{"compound": "monoclinic SrSiN2", "space_group": "P21/c", "system": "silicon on the nitrogen site, site 4e at 0.28 0.73 0.12", "method": "HSE06 hybrid DFT", "remark": "further charges may be stable", "(3+/0) charge transition level above the VBM [eV]": 0.88, "(3+/0) charge transition level below the CBM [eV]": 3.20, "(0/-) charge transition level above the VBM [eV]": 1.73, "(0/-) charge transition level below the CBM [eV]": 2.34}
{"compound": "alpha-quartz SiO2", "space_group": "P3221", "system": "phosphorus substituting for silicon", "method": "r2SCAN meta-GGA", "(+/-) charge transition level above the VBM [eV]": 5.12}
{"compound": "C40 CrSi2", "space_group": "P6222", "system": "nitrogen substituting for silicon", "method": "r²SCAN with HSE06 band edges", "remark": "further charges may be stable", "(-/3-) charge transition level above the VBM [eV]": 0.56, "(-/3-) charge transition level below the CBM [eV]": 0.81}
{"compound": "cuprite (Cu2O)", "system": "magnesium substituting for copper", "method": "r2SCAN meta-GGA", "remark": "the host may rearrange around Mg_Cu(-1)", "(0/-) charge transition level above the VBM [eV]": 0.83}
{"compound": "trigonal Li3DySb2", "space_group": "P-3m1", "system": "lithium on the dysprosium site", "method": "HSE06 hybrid DFT", "remark": "further charges may be stable; 4f levels left out", "(0/-) charge transition level above the VBM [eV]": 0.00, "(0/-) charge transition level below the CBM [eV]": 0.12, "(-/2-) charge transition level above the VBM [eV]": 0.02, "(-/2-) charge transition level below the CBM [eV]": 0.10}
{"compound": "orthorhombic KBePO4", "space_group": "Pna21", "system": "potassium vacancy", "method": "r²SCAN with HSE06 band edges", "remark": "further charges may be stable", "(0/-) charge transition level above the VBM [eV]": 1.71, "(0/-) charge transition level below the CBM [eV]": 5.50}
{"compound": "monoclinic Ag2Ga2TeS3", "space_group": "C2", "system": "sulfur vacancy, site 4c at 0.25 0.71 0.7", "method": "HSE06 hybrid DFT", "remark": "further charges may be stable", "(2+/0) charge transition level above the VBM [eV]": 0.81, "(2+/0) charge transition level below the CBM [eV]": 1.11, "(0/-) charge transition level above the VBM [eV]": 1.53, "(0/-) charge transition level below the CBM [eV]": 0.38}
{"compound": "quartz-type GeO2", "system": "defect pair of the germanium vacancy and fluorine substituting for oxygen", "method": "r2SCAN meta-GGA", "remark": "F_O–v_Ge can rearrange into a lower defect", "(0/-) charge transition level above the VBM [eV]": 2.08}
{"compound": "rhombohedral InSiTe", "space_group": "R-3m", "system": "fluorine substituting for tellurium", "method": "r²SCAN+rVV10 with HSE06 band edges", "(+/-) charge transition level above the VBM [eV]": 0.59, "(+/-) charge transition level below the CBM [eV]": 0.31}
{"compound": "Sr2ScGaS5", "space_group": "Cmc21", "system": "Li on Sr's site, site 4a at 0 0.12 0", "method": "r²SCAN with HSE06 band edges", "remark": "further charges may be stable", "(+/-) charge transition level above the VBM [eV]": 0.68, "(+/-) charge transition level below the CBM [eV]": 2.25}
{"compound": "orthorhombic Sc3GaTe6", "space_group": "Cmc21", "system": "nitrogen substituting for tellurium, site 8b at 0.16 0.04 0.3", "method": "HSE06 hybrid DFT", "(+/-) charge transition level above the VBM [eV]": 0.33, "(+/-) charge transition level below the CBM [eV]": 0.72}
{"compound": "Ag2BeSnSe4", "space_group": "I-42m", "system": "Cr on Sn's site", "method": "r²SCAN+rVV10 with HSE06 band edges", "remark": "further charges may be stable", "(0/-) charge transition level above the VBM [eV]": 0.64, "(0/-) charge transition level below the CBM [eV]": 0.08}